wurtzite-derived Mg₂SbN₃; DFT-r2SCAN; mean force-constant self-term for Mg: 169 N/m; mean force-constant self-term for Sb: 493 N/m; mean force-constant self-term for N: 251 N/m
MgFeF₄ (space group Cmmm); r2SCAN+U; mean force-constant self-term for Mg: 183 N/m; mean force-constant self-term for Fe: 204 N/m; mean force-constant self-term for F: 115 N/m
C₁₀H₁₀Br₄MnN₂ (space group C2/c); r2SCAN+rVV10; mean force-constant self-term for N: 880 N/m; mean force-constant self-term for H: 233 N/m; mean force-constant self-term for Mn: 66 N/m; mean force-constant self-term for C: 814 N/m; mean force-constant self-term for Br: 46 N/m
BaCaGa₄O₈ (space group Imm2); DFT-r2SCAN; mean force-constant self-term for Ba: 79 N/m; mean force-constant self-term for Ca: 114 N/m; mean force-constant self-term for Ga: 387 N/m; mean force-constant self-term for O: 231 N/m